First-principles data

According to DFT-PBEsol, Th in Fm-3m has a cell volume V (4 atoms) of 120.7 Å³ and a volume per atom of 30.18 Å³.

According to DFT (r2SCAN), SrCuP in P63/mmc, hexagonal has a unit cell volume (Z = 2) of 124.0 Å³.

At the r2SCAN+U level, Ba3Ru2O9 in C2/c, monoclinic shows a unit cell volume (Z = 4) of 810.3 Å³.

According to DFT (r2SCAN), Ti4Ru3Cu in Pmmm, orthorhombic has a unit cell volume (Z = 1) of 115.0 Å³.